Computed values

B2 CoTi in Pm-3m, no. 221 by DFT-PBEsol -> cell volume V 25.36 Å³, number of atoms in the cell 2